DFT results

- antifluorite Na2Se (Fm-3m): PET-OMAD-S (machine-learned potential) lowest optical-branch frequency at the BZ center (negative for an imaginary mode) 154.6 1/cm, mean linear thermal expansivity at room temperature 31.55 ppm/°C, Grüneisen coefficient at a temperature of 300 K 1.465, isobaric heat capacity Cp at room temperature 75.00 J/(mol K), 298.15 K entropy 113.52 J/(mol K)
- K4ZnP2 (R-3m): PBEsol 298.15 K entropy 287.84 J/(mol K)
- cubic W6Co16Si7 (tungsten cobalt silicide) (Fm-3m): PET-OMat, by thermodynamic integration melting temperature Tm calculated with a foundation potential 1540 K, uMLIP-predicted latent heat of melting 632 kJ/mol, relative volume change upon melting from a universal machine-learning interatomic potential 4.8 %
- tetragonal TaAgCo2 intermetallic (P4/mmm): PBEsol lowest optical-branch frequency at the BZ center (negative for an imaginary mode) 102.9 1/cm, mean linear thermal expansivity at room temperature 9.504 ppm/°C, Grüneisen coefficient at a temperature of 300 K 2.205, isobaric heat capacity Cp at room temperature 96.24 J/(mol K), 298.15 K entropy 129.04 J/(mol K)
- C14 Laves phase BaMg2: PBEsol lowest optical-branch frequency at the BZ center (negative for an imaginary mode) 49.05 1/cm, mean linear thermal expansivity at room temperature 23.12 ppm/°C, Grüneisen coefficient at a temperature of 300 K 1.267, isobaric heat capacity Cp at room temperature 76.17 J/(mol K), 298.15 K entropy 126.36 J/(mol K)
- orthorhombic TiCoP (titanium cobalt phosphide) (Pnma): a learned potential, harmonic, on a structure that the potential relaxed and DFT didn't MLIP ratio of the top to the bottom of the first phonon gap (1 if gapless) 1.24, EZP (ML potential) 53.4 meV per atom, vibrational entropy at 298 K from a machine-learning potential 61.2 J/(mol K)
- layered LiRhO2 (R-3m), element: Li: r2SCAN, harmonic, at constant volume harmonic heat capacity at 298 K by r2SCAN 76.8 J/(mol K)
- tetragonal IrRh intermetallic (P4/mmm): PBEsol mean linear thermal expansivity at room temperature 6.784 ppm/°C, Grüneisen coefficient at a temperature of 300 K 2.392, isobaric heat capacity Cp at room temperature 49.50 J/(mol K), 298.15 K entropy 65.62 J/(mol K)
- trigonal Rb2PdC2 (rubidium palladium carbide) (P-3m1): PBEsol 298.15 K entropy 187.25 J/(mol K)
- tetragonal CsAgCl2: PBEsol, quasi-harmonic to first order, at constant pressure, with the electrons' part, if any Cp at room temperature (PBEsol) 104.8 J/(mol K)
- tetragonal Y2NiPd3Ge4 (yttrium nickel palladium germanide) (P-4m2), element: Y: a learned potential, harmonic, on a structure that the potential relaxed and DFT didn't MLIP ratio of the top to the bottom of the first phonon gap (1 if gapless) 1.04, EZP (ML potential) 28.1 meV per atom, vibrational entropy at 298 K from a machine-learning potential 361 J/(mol K), yttrium phonon band centre from a machine-learned interatomic potential 123 1/cm, 1D u_rms (Y, 298 K, ML potential) 0.085 Å
- BaMg2P2 (P-3m1): PET-OMAD-S (machine-learned potential) 298.15 K entropy 148.10 J/(mol K)